DFT results

| Compound | Symmetry | Theory | Unit cell volume (hexagonal axes, Z = 3) [Å³] | Volume per atom [Å³] |
|---|---|---|---|---|
| InSb$_{3}$S$_{6}$ | R3m, #160 | PBE+D3(BJ) | 696.5 | 23.22 |